{"formula": "Sc2Mg3Zr", "sg": "P4/mmm", "xc": "DFT-r2SCAN", "reflectivity at 450 nm [%]": 59, "reflectivity at 550 nm [%]": 63, "reflectivity at 633 nm [%]": 58, "reflectivity at 650 nm [%]": 58}
{"formula": "Al2Ir2Y", "sg": "I4/mmm", "xc": "DFT-r2SCAN", "reflectivity at 450 nm [%]": 54, "reflectivity at 550 nm [%]": 57, "reflectivity at 633 nm [%]": 57, "reflectivity at 650 nm [%]": 58}
{"formula": "RuSrZn3", "sg": "C2/m", "xc": "DFT-r2SCAN", "reflectivity at 450 nm [%]": 48, "reflectivity at 550 nm [%]": 50, "reflectivity at 633 nm [%]": 50, "reflectivity at 650 nm [%]": 50}
{"formula": "Mo3NNiPt", "sg": "P213", "xc": "DFT-r2SCAN", "reflectivity at 450 nm [%]": 63, "reflectivity at 550 nm [%]": 65, "reflectivity at 633 nm [%]": 63, "reflectivity at 650 nm [%]": 64}
{"formula": "InNi2Sc2", "sg": "Cmmm", "xc": "DFT-r2SCAN", "reflectivity at 450 nm [%]": 52, "reflectivity at 550 nm [%]": 49, "reflectivity at 633 nm [%]": 52, "reflectivity at 650 nm [%]": 53}
{"formula": "NiPdSc2", "sg": "Fm-3m", "xc": "DFT-r2SCAN", "reflectivity at 450 nm [%]": 31, "reflectivity at 550 nm [%]": 40, "reflectivity at 633 nm [%]": 48, "reflectivity at 650 nm [%]": 50}
{"formula": "Tm3Os", "sg": "Pnma", "xc": "DFT-r2SCAN", "reflectivity at 450 nm [%]": 51, "reflectivity at 550 nm [%]": 51, "reflectivity at 633 nm [%]": 51, "reflectivity at 650 nm [%]": 51}
{"formula": "MgRhZnZr", "sg": "F-43m", "xc": "DFT-r2SCAN", "reflectivity at 450 nm [%]": 55, "reflectivity at 550 nm [%]": 49, "reflectivity at 633 nm [%]": 44, "reflectivity at 650 nm [%]": 43}
{"formula": "VRu2Rh8", "sg": "C2/m", "xc": "DFT-r2SCAN", "reflectivity at 450 nm [%]": 78, "reflectivity at 550 nm [%]": 79, "reflectivity at 633 nm [%]": 79, "reflectivity at 650 nm [%]": 79}
{"formula": "B4BaRh4", "sg": "P42/n", "xc": "DFT-r2SCAN", "reflectivity at 450 nm [%]": 46, "reflectivity at 550 nm [%]": 48, "reflectivity at 633 nm [%]": 50, "reflectivity at 650 nm [%]": 49}
{"formula": "Au6CaMg5", "sg": "P2/m", "xc": "DFT-r2SCAN", "reflectivity at 450 nm [%]": 85, "reflectivity at 550 nm [%]": 85, "reflectivity at 633 nm [%]": 86, "reflectivity at 650 nm [%]": 85}
{"formula": "Mg8SrZn4", "sg": "I4/mmm", "xc": "DFT-r2SCAN", "reflectivity at 450 nm [%]": 78, "reflectivity at 550 nm [%]": 79, "reflectivity at 633 nm [%]": 80, "reflectivity at 650 nm [%]": 80}
{"formula": "Ca3Pd3Sn", "sg": "Cmcm", "xc": "DFT-r2SCAN", "reflectivity at 450 nm [%]": 47, "reflectivity at 550 nm [%]": 47, "reflectivity at 633 nm [%]": 58, "reflectivity at 650 nm [%]": 60}
{"formula": "Al5Cu", "sg": "P4/mmm", "xc": "DFT-r2SCAN", "reflectivity at 450 nm [%]": 85, "reflectivity at 550 nm [%]": 83, "reflectivity at 633 nm [%]": 78, "reflectivity at 650 nm [%]": 78}
{"formula": "Nb2RhW", "sg": "P4/mmm", "xc": "DFT-r2SCAN", "reflectivity at 450 nm [%]": 61, "reflectivity at 550 nm [%]": 65, "reflectivity at 633 nm [%]": 69, "reflectivity at 650 nm [%]": 70}
{"formula": "ZrNb5", "sg": "Cmmm", "xc": "DFT-r2SCAN", "reflectivity at 450 nm [%]": 54, "reflectivity at 550 nm [%]": 53, "reflectivity at 633 nm [%]": 58, "reflectivity at 650 nm [%]": 59}
{"formula": "Ga3MgSc4", "sg": "R-3m", "xc": "DFT-r2SCAN", "reflectivity at 450 nm [%]": 59, "reflectivity at 550 nm [%]": 57, "reflectivity at 633 nm [%]": 58, "reflectivity at 650 nm [%]": 59}
{"formula": "Cu2Pd2Pt3", "sg": "C2/m", "xc": "DFT-r2SCAN", "reflectivity at 450 nm [%]": 63, "reflectivity at 550 nm [%]": 68, "reflectivity at 633 nm [%]": 70, "reflectivity at 650 nm [%]": 70}
{"formula": "SrLaY2Se4", "sg": "P2/m", "xc": "r2SCAN+rVV10", "reflectivity at 450 nm [%]": 5, "reflectivity at 550 nm [%]": 27, "reflectivity at 633 nm [%]": 45, "reflectivity at 650 nm [%]": 48}
{"formula": "PdPt5Zn2", "sg": "Pbam", "xc": "DFT-r2SCAN", "reflectivity at 450 nm [%]": 60, "reflectivity at 550 nm [%]": 68, "reflectivity at 633 nm [%]": 64, "reflectivity at 650 nm [%]": 64}
{"formula": "La2ZrIrP2O2", "sg": "P-4m2", "xc": "DFT-r2SCAN", "reflectivity at 450 nm [%]": 34, "reflectivity at 550 nm [%]": 26, "reflectivity at 633 nm [%]": 27, "reflectivity at 650 nm [%]": 28}
{"formula": "CuNbRh", "sg": "I4mm", "xc": "DFT-r2SCAN", "reflectivity at 450 nm [%]": 56, "reflectivity at 550 nm [%]": 54, "reflectivity at 633 nm [%]": 50, "reflectivity at 650 nm [%]": 49}
{"formula": "IrPtW", "sg": "Imm2", "xc": "DFT-r2SCAN", "reflectivity at 450 nm [%]": 61, "reflectivity at 550 nm [%]": 59, "reflectivity at 633 nm [%]": 58, "reflectivity at 650 nm [%]": 58}
{"formula": "AcLaSn6", "sg": "P4/mmm", "xc": "DFT-r2SCAN", "reflectivity at 450 nm [%]": 68, "reflectivity at 550 nm [%]": 70, "reflectivity at 633 nm [%]": 73, "reflectivity at 650 nm [%]": 73}